Simulation summary

formula	space group	case	functional	result	experimental value
cubic double perovskite Cs₂NaBiF₆	-	-	PBE	theoretical density 4.96 g/cc; decomposition energy ΔEd (compound minus competing phases) -43 meV/atom; atomization energy per atom 3.86 eV per atom	-
Sr₃MoO₆ (strontium molybdenum oxide)	No. 14	-	PBEsol	theoretical density 5.23 g/cc	-
PbPdF₄ (lead palladium fluoride)	No. 140	-	optB86b-vdW	theoretical density 6.83 g/cc; decomposition energy ΔEd (compound minus competing phases) -16 meV/atom	density = 6.92 g/cm³ (KBrF4 type, X-ray)
CeNiN (cerium nickel nitride)	No. 131	-	r2SCAN	theoretical density 7.59 g/cc; decomposition energy ΔEd (compound minus competing phases) 159 meV/atom; atomization energy per atom 5.45 eV per atom; total density of states (TDOS) at EF 0.51 per eV per atom	-
intermetallic Sm₂Rh₁₅	No. 166	-	PBE	theoretical density 11.20 g/cc; decomposition energy ΔEd (compound minus competing phases) 63 meV/atom; total density of states (TDOS) at EF 1.24 per eV per atom	-
TlAg₆Te₄ (thallium silver telluride)	No. 139	-	r2SCAN+rVV10	theoretical density 7.99 g/cc; decomposition energy ΔEd (compound minus competing phases) 33 meV/atom; atomization energy per atom 2.95 eV per atom; total density of states (TDOS) at EF 0.29 per eV per atom	-
Al3BP4	P-43m	-	r2SCAN	theoretical density 2.463 g/cc; mean distance to the closest neighbouring atom 2.174 Å; unit-cell parameter a 5.258 Å; average bond length from B to its 4 closest atoms 2.066 Å; average bond length from Al to its 4 closest atoms 2.356 Å	-
Na₂Si₃O₇ (disodium trisilicate)	No. 15	-	r2SCAN	theoretical density 3.31 g/cc; decomposition energy ΔEd (compound minus competing phases) 62 meV/atom; atomization energy per atom 5.74 eV per atom	-
KFeMo₂O₈ (potassium iron molybdenum oxide)	No. 164	-	r2SCAN+U	theoretical density 3.48 g/cc; decomposition energy ΔEd (compound minus competing phases) -11 meV/atom	KFeMo2O8 (P-3c1): density = 3.48 g/cm³ (X-ray density)
Ag₃Au₃Sb₂ (silver gold antimonide)	No. 160	-	PBEsol	theoretical density 12.67 g/cc; mean distance to the closest neighbouring atom 2.883 Å; unit-cell parameter a 4.754 Å; c-axis lattice parameter 23.27 Å; mean distance between the antimony site and the 8 closest atoms 2.911 Å	-
Cu₃Fe₄ThO₁₂ (copper iron thorium oxide)	No. 204	-	r2SCAN+U	theoretical density 6.78 g/cc; decomposition energy ΔEd (compound minus competing phases) 40 meV/atom; total density of states (TDOS) at EF 0.32 per eV per atom	-
AcAgSb₂ (actinium silver antimonide)	No. 129	-	r2SCAN+rVV10	theoretical density 8.48 g/cc; decomposition energy ΔEd (compound minus competing phases) -77 meV/atom; atomization energy per atom 3.98 eV per atom; total density of states (TDOS) at EF 0.16 per eV per atom	-
ZrRh₆Si₄ (zirconium rhodium silicide)	No. 187	-	r2SCAN	theoretical density 8.81 g/cc; atomization energy per atom 6.15 eV per atom; total density of states (TDOS) at EF 0.34 per eV per atom	-
Fe₇Co₄Si₅ (iron cobalt silicide)	No. 38	-	PBE	theoretical density 7.29 g/cc; decomposition energy ΔEd (compound minus competing phases) 23 meV/atom; atomization energy per atom 5.22 eV per atom; total density of states (TDOS) at EF 0.35 per eV per atom	-
CaNi2Ge2	I4/mmm	-	PBE	theoretical density 5.97 g/cc; decomposition energy ΔEd (compound minus competing phases) -44 meV/atom; atomization energy per atom 4.32 eV per atom; total density of states (TDOS) at EF 0.63 per eV per atom	-
CrMnB₂ (chromium manganese boride)	No. 38	-	r2SCAN	theoretical density 6.37 g/cc; decomposition energy ΔEd (compound minus competing phases) 11 meV/atom; atomization energy per atom 5.21 eV per atom; total density of states (TDOS) at EF 0.30 per eV per atom	-
TaNbS8	Cc	-	r2SCAN	theoretical density 3.62 g/cc; decomposition energy ΔEd (compound minus competing phases) 23 meV/atom; atomization energy per atom 4.54 eV per atom	-
PtBe	P213	-	r2SCAN	theoretical density 14.34 g/cc; decomposition energy ΔEd (compound minus competing phases) 111 meV/atom; atomization energy per atom 5.39 eV per atom; total density of states (TDOS) at EF 0.28 per eV per atom	-
LiBaP (lithium barium phosphide)	No. 187	-	LAK	theoretical density 3.75 g/cc; decomposition energy ΔEd (compound minus competing phases) 40 meV/atom	-
Li2Mn3Te4	I-42m	-	r2SCAN+rVV10	theoretical density 4.51 g/cc; decomposition energy ΔEd (compound minus competing phases) 87 meV/atom; atomization energy per atom 3.31 eV per atom	-
RhIrB2	P-6m2	-	r2SCAN	theoretical density 12.44 g/cc; atomization energy per atom 6.49 eV per atom; total density of states (TDOS) at EF 0.428 per eV per atom	-
ErRh₃Ir₃Ge₄ (erbium rhodium iridium germanide)	No. 187	-	r2SCAN	theoretical density 13.11 g/cc; decomposition energy ΔEd (compound minus competing phases) 1 meV/atom; total density of states (TDOS) at EF 0.43 per eV per atom	-
intermetallic Hf₂NiPt	No. 11	nonmagnetic calculation	r2SCAN	theoretical density 14.56 g/cc; atomization energy per atom 6.60 eV per atom; total density of states (TDOS) at EF 0.558 per eV per atom	-
CsBeAs (cesium beryllium arsenide)	No. 74	-	r2SCAN	theoretical density 4.00 g/cc; decomposition energy ΔEd (compound minus competing phases) 18 meV/atom; atomization energy per atom 3.01 eV per atom	-
intermetallic Pd₂Hg₂In	No. 127	-	r2SCAN	theoretical density 12.49 g/cc; decomposition energy ΔEd (compound minus competing phases) 101 meV/atom; atomization energy per atom 2.56 eV per atom; total density of states (TDOS) at EF 0.33 per eV per atom	-
NaLiBa2F6	R-3	-	PBEsol	theoretical density 5.01 g/cc	-
RbFe₂F₆ (rubidium iron fluoride)	No. 74	-	r2SCAN+rVV10	theoretical density 3.79 g/cc; atomization energy per atom 4.49 eV per atom; total density of states (TDOS) at EF 0.78 per eV per atom	-
Rb₂AuAlAs₂ (rubidium gold aluminum arsenide)	No. 84	-	r2SCAN	theoretical density 4.93 g/cc; decomposition energy ΔEd (compound minus competing phases) -4 meV/atom; atomization energy per atom 3.02 eV per atom	-
Ca₅LaC₂ (calcium lanthanum carbide)	No. 129	-	r2SCAN	theoretical density 2.26 g/cc; atomization energy per atom 3.83 eV per atom; total density of states (TDOS) at EF 0.91 per eV per atom	-
Sr₄Mn₄O₁₁ (strontium manganese oxide)	No. 38	-	r2SCAN	theoretical density 5.26 g/cc; decomposition energy ΔEd (compound minus competing phases) 14 meV/atom; atomization energy per atom 5.32 eV per atom	-
Al1 P1 Se1 Zn1	No. 55	-	r2SCAN	theoretical density 3.82 g/cc; decomposition energy ΔEd (compound minus competing phases) 60 meV/atom; atomization energy per atom 3.48 eV per atom	-
Br1 Ga1 I3 Na1	No. 14	-	r2SCAN+rVV10	theoretical density 4.16 g/cc; decomposition energy ΔEd (compound minus competing phases) -1 meV/atom; atomization energy per atom 2.64 eV per atom	-